PBEsol run on Ba1 Cu1 Se3 Y1 (Cmcm) finished: volume of the conventional unit cell = 594.6 Å³, number of formula units Z = 4, volume per atom = 24.77 Å³
rVV10 run on Co1 S1 Se1 (P3m1) finished: volume of the conventional unit cell (3 atoms) = 51.93 Å³
PBEsol run on Co5 Cu1 Ga4 (P4/mmm) finished: volume of the conventional unit cell (Z = 1) = 114.7 Å³, volume per atom = 11.47 Å³
SevenNet-l3i5 (machine-learned potential) run on yttrium hafnate pyrochlore finished: volume of the conventional unit cell (Z = 8) = 1166 Å³
MACE-MPA-0+D3(BJ) (machine-learned potential) run on S3 Te1 Zn4 (I-42m) finished: volume of the conventional unit cell = 344.3 Å³, number of formula units Z = 2
PBEsol run on Cu1 Ga1 Pt4 (C2/m) finished: volume of the conventional unit cell = 170.0 Å³, number of atoms in the cell = 12
r2SCAN run on Ir1 Li2 O4 (P2/c) finished: volume of the conventional unit cell (Z = 2) = 145.2 Å³
PET-OMat-S (machine-learned potential) run on As1 Ga1 N1 Sb1 (I2_12_12_1) finished: volume of the conventional unit cell = 324.6 Å³, number of formula units Z = 4
PET-OMATPES (a learned potential that was trained on r2SCAN), at its own relaxed structure and not DFT's run on karrooite (magnesium dititanate) finished: volume of the conventional unit cell = 364.5 Å³, number of atoms in the cell = 32
r2SCAN+rVV10 run on Ag1 Ba1 Bi1 Ca1 (F-43m) finished: volume of the conventional unit cell (Z = 4) = 512.5 Å³
PBEsol run on BaPdS6 (P-1) finished: volume of the conventional unit cell = 227.3 Å³, number of atoms in the cell = 8, volume per atom = 28.42 Å³
r2SCAN run on Pt3Ga2As (Pnma) finished: volume of the conventional unit cell = 391.0 Å³, number of atoms in the cell = 24
r2SCAN run on LaYGa2O6 (Ibca) finished: volume of the conventional unit cell = 2085 Å³, number of formula units Z = 16
SevenNet-0 (machine-learned potential) run on As1 Br2 Sb1 Sr4 (I-4m2) finished: volume of the conventional unit cell (16 atoms) = 558.4 Å³, volume per atom = 34.90 Å³
PBE run on Ba1 Bi1 Se1 (P4/nmm) finished: volume of the conventional unit cell (6 atoms) = 220.4 Å³
PBEsol run on Fe1 Hf2 Ni1 O6 (R3) finished: volume of the conventional unit cell (hexagonal axes) = 335.7 Å³, number of atoms in the cell = 30, volume per atom = 11.19 Å³
PET-OMAD-S (machine-learned potential) run on Ag1 Cu1 Ti1 (P6_3/mmc) finished: volume of the conventional unit cell (6 atoms) = 87.44 Å³, volume per atom = 14.57 Å³
optPBE-vdW run on Al2 Mg1 Sr1 (R3m) finished: volume of the conventional unit cell (hexagonal axes, Z = 3) = 331.4 Å³
r2SCAN+U run on F4 Li1 Mn1 (I4_1md) finished: volume of the conventional unit cell (Z = 4) = 266.9 Å³, volume per atom = 11.12 Å³
r2SCAN+U run on Cs2 F4 V1 (I4/mmm) finished: volume of the conventional unit cell (14 atoms) = 269.1 Å³
r2SCAN+D3(BJ) run on Si1 Ta1 Te1 (P4/nmm) finished: volume of the conventional unit cell (6 atoms) = 124.7 Å³
r2SCAN run on zinc-blende boron nitride finished: volume of the conventional unit cell (Z = 4) = 47.17 Å³, volume per atom = 5.896 Å³
HSEsol run on Ag1 Bi1 Cl2 S1 (Cmcm) finished: volume of the conventional unit cell (20 atoms) = 470.2 Å³
PET-MAD-S 1.6 (machine-learned potential) run on Ge1 Sc2 Se1 Te3 (Imm2) finished: volume of the conventional unit cell = 394.5 Å³, number of atoms in the cell = 14, volume per atom = 28.18 Å³